Computed values

tetragonal ordered Mg0.75Cd0.25Te (No. 115), F at the Te position, at (x, y, z) = (0, 0.5, 0.63), Wyckoff 2g
functional: r2SCAN+rVV10 with HSE06 band edges
ε(+/-) − Ev: 1.66 eV
Ec − ε(+/-): 1.11 eV

tetragonal tricalcium aluminate (No. 139), Li at the Ca position, 4e Wyckoff site, (x, y, z) = (0, 0, 0.18)
functional: r2SCAN with HSE06 band edges
remark: further charges may be stable
ε(0/-) − Ev: 0.60 eV
Ec − ε(0/-): 3.61 eV